Computed values

| crystal | space group | method | result |
|---|---|---|---|
| IrInBa2O6 | Fm-3m, no. 225 | r²SCAN | mean spins with what they induce (Ir) 1.98 μB |
| Co2K4Rb2O5 | P42/mnm, no. 136 | r²SCAN | mean spins with what they induce (Co) 2.88 μB |
| CoCr3Ta2 | R-3m, no. 166 | r²SCAN | mean spins with what they induce (Cr) 0.50 μB; mean spins with what they induce (Co) 1.89 μB |
| CrBe2RbF8 | R-3, no. 148 | r2SCAN+U | mean spins with what they induce (Cr) 3 μB |
| Ru2MnV5 | I4/mmm, no. 139 | r²SCAN | mean spins with what they induce (Mn) 1.14 μB |
| VCrSe4 | P-6m2, no. 187 | r²SCAN | mean spins with what they induce (Cr) 1.66 μB; mean spins with what they induce (V) 1 μB |
| PtRuO4 | P21/c | r²SCAN | mean spins with what they induce (Ru) 1.63 μB |
| CoMgTl2F6 | Fm-3m, no. 225 | r2SCAN+U | mean spins with what they induce (Co) 3 μB |
| ThGdKTe6 | Amm2, no. 38 | r2SCAN+rVV10 | mean spins with what they induce (Gd) 7 μB |
| NiAs-type MnTe | - | r²SCAN | mean spins with what they induce (Mn) 4.73 μB |
| CaMn2O6 | C2/m | r²SCAN | mean spins with what they induce (Mn) 2.13 μB |
| MoBaOF4 | Pbcm, no. 57 | r2SCAN+U | mean spins with what they induce (Mo) 2 μB |
| Al8Cr4Er | I4/mmm, no. 139 | r²SCAN | mean spins with what they induce (Cr) 2.95 μB |
| IrHfSr2O6 | Fm-3m, no. 225 | r²SCAN | mean spins with what they induce (Ir) 0.99 μB |
| TiP3O9 | Cc | r2SCAN+U | mean spins with what they induce (Ti) 1 μB |
| PdSrIO6 | C2, no. 5 | r²SCAN | mean spins with what they induce (Pd) 1 μB |
| BaSrRu2O8 | R-3 | r²SCAN | mean spins with what they induce (Ru) 2 μB |
| BaNd2CoO5 | Immm | r²SCAN | mean spins with what they induce (Co) 2.91 μB |
| VCoTlS3 | P21/m, no. 11 | r²SCAN | mean spins with what they induce (Co) 2.23 μB; mean spins with what they induce (V) 1.66 μB |
| CsCl-type MnV | - | r²SCAN | mean spins with what they induce (V) 2.32 μB; mean spins with what they induce (Mn) 2.54 μB |
| groatite (NaCaMn2H2P3O12) | - | r2SCAN+U | mean spins with what they induce (Mn) 5 μB |
| C6H18Mn2O16 | P-1 | r2SCAN+U+rVV10 | mean spins with what they induce (Mn) 5 μB |
| CoNiCa2N2 | Pmmm, no. 47 | r²SCAN | mean spins with what they induce (Ni) 0.61 μB; mean spins with what they induce (Co) 1.38 μB |
| ZnMnTeSe | R3m | r²SCAN | mean spins with what they induce (Mn) 4.9 μB |